Simulation summary

Calculations on Ba5Ge2N6 (C2/m) with r2SCAN+rVV10 yield a total spin moment per formula unit of 0.00 μB.
Calculations on Pd4Mo3 (R-3) with DFT-r2SCAN yield a total spin moment per formula unit of 0.00 μB.
With DFT-r2SCAN, we obtain for Sn7RhBa24O40 (I-4) (remark: the magnetic order is undecided) a total spin moment per formula unit of 1.00 μB.
Calculations on Y2Hf3N6 (C2/m) with DFT-r2SCAN yield a total spin moment per formula unit of 0.00 μB.
With DFT-HSE06, we obtain for Mg3SrO4 (I-42m) a total spin moment per formula unit of 0.00 μB.
With DFT-r2SCAN, we obtain for Ti3O2N2 (Pmmm) a total spin moment per formula unit of 0.00 μB.
With DFT-r2SCAN, we obtain for ZnY3Si2 (Pnma) a total spin moment per formula unit of 0.00 μB.
With DFT-r2SCAN, we obtain for BeSrRb2H6 (P-1) a total spin moment per formula unit of 0.00 μB.